r2SCAN+rVV10 and r2SCAN run on Sr4SnSe5 [#79] finished: largest thickness-shear coupling k² = 0.3 %, highest transverse thin-film piezoelectric coefficient e_31,f = 0.11 C/m2, maximum energy harvesting figure of merit = 0.1 GPa